{"compound": "C6H18B3Cl6N3Si3", "space_group": "No. 161", "method": "r2SCAN+rVV10", "boron 2p occupation number per atom": 1.6, "centroid of the occupied B 2p PDOS (E_VBM = 0) [eV]": -3.53, "carbon 2p occupation number per atom": 3.6, "centroid of the occupied C 2p PDOS (E_VBM = 0) [eV]": -3.09, "chlorine 3p occupation number per atom": 5.4, "centroid of the occupied Cl 3p PDOS (E_VBM = 0) [eV]": -2.09}